| crystal | symmetry | system | functional | remark | result |
|---|---|---|---|---|---|
| BaAgF6 | No. 166 | (11-20)-oriented surface, slab thickness = 11.3 Å | GGA-PBEsol | - | electronic density of states near the Fermi level (within about 0.2 eV) 0.460 states/eV per atom |
| Rb2Hg3S4 | Ibam | Hg on S's site, in the growth that favours it most | r2SCAN+rVV10 with HSE06 band edges | further charges may be stable | energy of formation for net charge +2 with the electron chemical potential at the VBM -1.62 eV; energy of formation for net charge +1 with the electron chemical potential at the VBM 0.00 eV; energy of formation for net charge 0 with the electron chemical potential at the VBM 1.45 eV; energy of formation for net charge -1 with the electron chemical potential at the VBM 3.91 eV; energy of formation for net charge -2 with the electron chemical potential at the VBM 5.87 eV; energy of formation for net charge -3 with the electron chemical potential at the VBM 8.70 eV |
| Mg2Ir2B | No. 71 | - | r²SCAN | - | Drude plasma energy ħΩ_p 5.16 eV; rms band velocity at the Fermi level 8.22 ×10⁵ m/s; ρ·λ 15.6 ×10⁻¹⁶ Ω m²; min. plasma freq. 4.22 eV; max. plasma freq. 5.75 eV; product of bulk resistivity and mean free path (ρ0λ) along the optimal axis 12.6 ×10⁻¹⁶ Ω m² |
| Ni5Cu4 | No. 139 | (001)-oriented surface, slab thickness = 3.5 Å | HSE | doubtful: the cells may be in different spin or electronic states, so their differences needn't come from the stated change | electronic density of states near the Fermi level (within about 0.2 eV) 0.157 states/eV per atom; spin polarization ratio near the Fermi energy 13.54 %; max. atomic spin moment ms 0.898 μB |
| Ti5As3N | No. 193 | - | r²SCAN | - | N quadrupolar coupling constant CQ (absolute value) 0.376 MHz; max. NQR freq. (N) 0.282 MHz |
| Ca4MgIn | No. 12 | - | r²SCAN | metallic, and in good metals electrons carry most of the heat | bulk/shear modulus ratio 1.49; speed of longitudinal sound waves 4.41 km/s; S-wave velocity VS 2.62 km/s; vm 2.91 km/s; Debye temperature 267 K; minimum lattice thermal conductivity 0.51 W m⁻¹ K⁻¹ |
| In2ThBr6 | C2/c | - | HSE | - | electronic dielectric constant 4.77; RI 2.18; linear birefringence 0.049; normal-incidence reflectivity from ε∞ 0.138; αel 37.9 Å³ per formula unit |
| sodalite-type Cd4Al6O12Te | - | - | r²SCAN | - | vibrational Helmholtz energy A_vib at 50 K 75 meV per atom; vibrational Helmholtz energy A_vib at 100 K 72 meV per atom; vibrational Helmholtz energy A_vib at 200 K 62 meV per atom; vibrational Helmholtz energy A_vib at 298 K 44 meV per atom; vibrational Helmholtz energy A_vib at 600 K -43 meV per atom; vibrational Helmholtz energy A_vib at 1000 K -213 meV per atom |